Simulation summary

r²SCAN gives ordered BaCuAs0.5P0.5 (space group P-6m2, No. 187) a second-order elastic constant C11 of 116 GPa, a second-order elastic constant C12 of 30.8 GPa, a second-order elastic constant C13 of 38.1 GPa, a second-order elastic constant C33 of 98.0 GPa and a second-order elastic constant C44 of 36.6 GPa.
r²SCAN with HSE06's opening gives an a-SiO2/mostly crystalline HfO2 interface with a 75/25 C/La mixed-oxide layer (remark: a learned potential made the glass) a calculated slab E_g of 4.748 eV.
r²SCAN+rVV10 predicts that tantalum(110) on a polar orthorhombic hafnia-type hafnium oxide (110) substrate (remark: this method failed a lab check: a work of adhesion's change between two substrates) has a work of separation (WoS) of 2.35 J/m2, a W_ad (capped at 2γ_metal) of 2.35 J/m2 and an angle of contact of 100 deg.
r²SCAN gives HfCuZn2 (space group F-43m, No. 216) a real part of the dielectric function at 633 nm of -1.8 and an imaginary part of the relative permittivity at 633 nm of 21.
r²SCAN predicts that BaAg2SnF8 (space group P2/m, No. 10) has a pressure coefficient of the band gap dE_g/dP of -18.9 meV/GPa, a calculated bandgap volume deformation potential α_V of 0.66 eV, a calculated slope of the minimum direct gap vs. ln(V/V_0) of 0.66 eV and a bulk modulus of elasticity of 34.9 GPa.
r²SCAN predicts that YHg3 (space group P6_3/mmc, No. 194) has a ρ (I ∥ a) at 300 K of 27 μΩ-cm and an electrical resistivity along the c axis at 300 K of 28 μΩ-cm.
vdW-DF2 predicts that Rb2LiIrI5Br (space group Cm, No. 8) has a conduction-band effective mass of 0.93 m0.
r²SCAN+U gives Ba2Cu3RhF12 (space group R-3m, No. 166) a Ba 5p orbital occupancy per atom of 6.0, an occupied Ba 5p band centre relative to E_F of -12.30 eV, a Cu 3d orbital occupancy per atom of 9.4, an occupied Cu 3d band centre relative to E_F of -4.46 eV, a Rh 4d orbital occupancy per atom of 7.1 and an occupied Rh 4d band centre relative to E_F of -2.81 eV.
r²SCAN+rVV10 gives MgSe (space group P4_2/mnm, No. 136) (remark: elastically unstable) a second-order elastic constant C11 of 37.0 GPa, a second-order elastic constant C12 of 49.1 GPa, a second-order elastic constant C13 of 41.1 GPa, a second-order elastic constant C33 of 83.7 GPa, a second-order elastic constant C44 of 14.4 GPa and a second-order elastic constant C66 of 18.2 GPa.
r²SCAN gives Co2GaGe (space group P4/mmm, No. 123) a CIELAB lightness of 74, an a* coordinate in CIELAB color space of -1, a CIELAB b* of -1 and a C* (CIELAB color) of 1.
r²SCAN gives V6SnSb (space group Pm-3, No. 200) a median phonon energy weighted by contribution to the resistivity at 77 K of 11 meV.
HSE gives CsRb3Au2HCl (space group Pm) a mean Cs–neighbor distance (6 nearest neighbors) of 3.495 angstrom and a mean Rb–neighbor distance (6 nearest neighbors) of 3.413 angstrom.
HSE predicts that Ca2NbMoO6 (space group P2_1/c, No. 14) has a calculated energy gap of 1.68 eV.
PET-OMat-S (machine-learned potential) predicts that ordered GeSe0.75S0.25 (space group Cm, No. 8) has a min. optical phonon freq. at Γ (imag. as negative) of 33.83 cm^-1.
r²SCAN+rVV10 predicts that C13H14FNO2S2Si (space group P-1, No. 2) has an average volume per atom of 10.8 Å³ per atom.
r²SCAN+rVV10 with HSE06 band edges predicts that interstitial Te in Sb2Te2S (space group R-3m) (in the growth that favours it most) (remark: further charges may be stable) has a formation energy E_f of the defect with charge 0 for a Fermi level at the top of the valence band of 2.10 eV and a formation energy E_f of the defect with charge -2 for a Fermi level at the top of the valence band of 3.80 eV.
r²SCAN predicts that La2CuSbS5 (space group Ima2) (remark: without LO-TO splitting) has a highest Γ-point phonon frequency of 348 cm^-1.
HSE gives NbF4 (space group I4/mmm, No. 139) a calculated E_g (monolayer) of 2.91 eV.
rVV10 predicts that 2H-NbSe2 has a min. optical phonon freq. at Γ (imag. as negative) of 16.30 cm^-1.
r²SCAN+rVV10 gives CuGe2Te4 (space group P-42m, No. 111) a real part of the dielectric function at 633 nm of 10 and an imaginary part of the relative permittivity at 633 nm of 14.
r²SCAN predicts that Sn2GeF6 (space group P-1, No. 2) has a m*_h (18° off [1−1−1]) of 1.2 m0, a m*_h (18° off [1−11]) of 1.9 m0 and a m*_h (3° off [110]) of 7.9 m0.
r²SCAN predicts that Y3RhPt2InGe2 (space group Amm2, No. 38) has a free-carrier plasma frequency of 3.68 eV, a v_F,rms of 4.97 ×10⁵ m/s, a λ × ρ_0 of 18.8 ×10⁻¹⁶ Ω m², a lowest plasma frequency ω_p of 2.30 eV, a ħω_p (max) of 4.89 eV and a ρλ along the most favorable axis of 10.6 ×10⁻¹⁶ Ω m².
rVV10 gives C22H18O2 (space group P-1, No. 2) (at 3 GPa) (remark: doubtful: the result may have an error that comes from the set-up or the analysis) a largest C–ligand distance in the first coordination shell of 1.517 angstrom.
LDA gives LaAg2InO4 (space group P-3m1) (remark: without LO-TO splitting) a highest Γ-point phonon frequency of 654 cm^-1.